{"formula": "triclinic C₁₄H₂₁N₃OS", "sg": "P1̄, no. 2", "xc": "r²SCAN+rVV10", "unit cell volume (Z = 2) [Å³]": 719.2}
{"formula": "orthorhombic lutetium niobate", "sg": "Cmcm, no. 63", "xc": "r²SCAN+D3(BJ)", "unit cell volume [Å³]": 367.4, "number of formula units Z": 4}
{"formula": "tetragonal La₃Co₂(CN)₂N", "sg": "I4/mmm, no. 139", "xc": "r²SCAN", "unit cell volume (20 atoms) [Å³]": 268.8, "volume per atom [Å³]": 13.44}
{"formula": "tetragonal K₂TiWN₄", "sg": "I4̄, no. 82", "xc": "PBEsol", "unit cell volume [Å³]": 274.5, "number of formula units Z": 2}
{"formula": "hexagonal TlY₃N₂", "sg": "P6₃/mmc, no. 194", "xc": "r²SCAN", "unit cell volume [Å³]": 227.5, "number of atoms in the cell": 12}
{"formula": "tetragonal BaAg₃Si", "sg": "I4mm, no. 107", "xc": "HSE06", "unit cell volume [Å³]": 236.3, "number of atoms in the cell": 10, "volume per atom [Å³]": 23.63}
{"formula": "hexagonal niobium mononitride", "sg": "P6₃mc, no. 186", "xc": "PET-MAD-S 1.6 (machine-learned potential)", "unit cell volume (4 atoms) [Å³]": 52.32, "volume per atom [Å³]": 13.08}
{"formula": "L12 PtCu₃", "xc": "PET-OMAD-S (machine-learned potential)", "unit cell volume (Z = 1) [Å³]": 49.28}